With r²SCAN+U, we obtain for Mo2 O12 P3 Sr1 in P-1, triclinic (remark: has imaginary modes) a frequency of the most unstable phonon mode of -34 1/cm, a frequency of the highest phonon mode of 1239 1/cm and a highest long-wavelength LO phonon frequency ω_LO of 1239 1/cm.

With r²SCAN+rVV10, we obtain for Al2 Cl8 Sr1 in I41/acd, tetragonal (remark: has imaginary modes) a frequency of the most unstable phonon mode of -21 1/cm and a frequency of the highest phonon mode of 548 1/cm.

With r²SCAN+rVV10, we obtain for Hf1 S2 in P63/mmc, hexagonal (remark: has imaginary modes) a frequency of the most unstable phonon mode of -15 1/cm and a frequency of the highest phonon mode of 339 1/cm.

With r²SCAN+rVV10, we obtain for C13H9MnNO5 in Imma, orthorhombic (remark: has imaginary modes) a frequency of the most unstable phonon mode of -48 1/cm and a frequency of the highest phonon mode of 3267 1/cm.

Calculations on I5 In1 Sn2 in I4/mcm, tetragonal with r²SCAN+rVV10 (remark: has imaginary modes) yield a frequency of the most unstable phonon mode of -30 1/cm, a frequency of the highest phonon mode of 148 1/cm and a highest long-wavelength LO phonon frequency ω_LO of 147 1/cm.

Calculations on BaDyFe2O5 in Pmma with r²SCAN+U (remark: has imaginary modes) yield a frequency of the most unstable phonon mode of -55 1/cm, a frequency of the highest phonon mode of 683 1/cm and a highest long-wavelength LO phonon frequency ω_LO of 663 1/cm.

Calculations on Sr2Zn3O5 in Immm with r²SCAN (remark: has imaginary modes) yield a frequency of the most unstable phonon mode of -49 1/cm, a frequency of the highest phonon mode of 648 1/cm and a highest long-wavelength LO phonon frequency ω_LO of 648 1/cm.

With r²SCAN+rVV10, we obtain for As2 S4 Sn3 Te2 in R-3m, rhombohedral (remark: has imaginary modes) a frequency of the most unstable phonon mode of -58 1/cm.

With r²SCAN, we obtain for Al1 Cs1 O8 S2 in P-3m1, trigonal (remark: has imaginary modes) a frequency of the most unstable phonon mode of -135 1/cm and a frequency of the highest phonon mode of 1308 1/cm.

Calculations on Cl1 O5 Rb6 Sb1 in F-43m, cubic with r²SCAN+rVV10 (remark: has imaginary modes) yield a frequency of the most unstable phonon mode of -44 1/cm, a frequency of the highest phonon mode of 735 1/cm and a highest long-wavelength LO phonon frequency ω_LO of 734 1/cm.

Calculations on K1 O9 Rb3 Re2 in P63/mmc, hexagonal with r²SCAN (remark: has imaginary modes) yield a frequency of the most unstable phonon mode of -128 1/cm and a frequency of the highest phonon mode of 929 1/cm.

Calculations on pyrochlore Ca2Nb2O7 with r²SCAN (remark: has imaginary modes) yield a frequency of the most unstable phonon mode of -75 1/cm and a frequency of the highest phonon mode of 895 1/cm.